Simulation summary

revM06 predicts that Co substituting for Li in NaLiZnO2 [C2/m] (1 in 6) has a computed energy of the lowest unoccupied state relative to the highest occupied state of 2.041 eV, a total spin magnetic moment of the cell of 2 Bohr magnetons and a largest local spin magnetic moment μ_spin of 2.358 Bohr magnetons.
B3LYP gives a neutral Si vacancy (site 9 of 13) in GeSi13 [R3m] (42-atom cell) (remark: doubtful: the moment doesn't fit the electron count, so bands are partly filled on this k-mesh) a computed energy of the lowest unoccupied state relative to the highest occupied state of 0.000 eV, a total spin magnetic moment of the cell of 1 Bohr magnetons and a largest local spin magnetic moment μ_spin of 0.144 Bohr magnetons.
r2SCAN meta-GGA gives tellurium-site antimony (SbTe) (next to 6 Sn) in Sn2Pb2SeTe3 [R3m, #160] (16.7% Sb doping) a computed energy of the lowest unoccupied state relative to the highest occupied state of 0.000 eV.
r2SCANh gives a neutral vacant sulfur site (VS) in Tl6SBr4 [P4/mnc, #128] (44 atoms per supercell) a computed energy of the lowest unoccupied state relative to the highest occupied state of 1.317 eV.
HISS gives a neutral molybdenum-on-selenium antisite (MoSe) (site 1 of 2) in Mo2SSe2Te [P-6m2, #187] (36 atoms per supercell) (remark: doubtful: the run may have ended in a false, metastable or unconverged electronic or spin state) a computed energy of the lowest unoccupied state relative to the highest occupied state of 0.000 eV, a total spin magnetic moment of the cell of 0.500 Bohr magnetons and a largest local spin magnetic moment μ_spin of 0.261 Bohr magnetons.
DFT (PBEsol) predicts that neutral interstitial oxygen (O_{i}) in ordered InAs0.75Sb0.25 [P1, #1] (32 atoms per supercell) has a computed energy of the lowest unoccupied state relative to the highest occupied state of 0.000 eV.
DFT (PBEsol) gives tellurium-site bismuth (BiTe) (site 2 of 3) in Zn2Cd2SeTe3 [P3m1, #156] (site fraction 1/12) (remark: doubtful: the moment doesn't fit the electron count, so bands are partly filled on this k-mesh) a computed energy of the lowest unoccupied state relative to the highest occupied state of 0.000 eV.
r2SCAN50 gives neutral interstitial gallium (Ga_{i}) in Al2Ga3ScN6 [R3, #146] (48 atoms per supercell) a computed energy of the lowest unoccupied state relative to the highest occupied state of 2.715 eV, a total spin magnetic moment of the cell of 1 Bohr magnetons and a largest local spin magnetic moment μ_spin of 0.068 Bohr magnetons.
HSE06 hybrid DFT gives antimony-site tin (SnSb) in BiSbTe [Pnma, #62] (site fraction 1/8) a computed energy of the lowest unoccupied state relative to the highest occupied state of 0.000 eV.
SCAN+rVV10 gives Cr substituting for S in orthorhombic InS [Pnnm] (1 in 16) a computed energy of the lowest unoccupied state relative to the highest occupied state of 0.000 eV.
HISS gives Ga2Al6B8CN15 [P1] (remark: doubtful) a computed energy of the lowest unoccupied state relative to the highest occupied state of 2.095 eV.
LC-ωPBE predicts that a neutral vacant rubidium site (VRb) in TiLiRb2Cl6 [P-3m1, #164] (30 atoms per supercell) has a computed energy of the lowest unoccupied state relative to the highest occupied state of 0.000 eV, a total spin magnetic moment of the cell of 2 Bohr magnetons and a largest local spin magnetic moment μ_spin of 0.616 Bohr magnetons.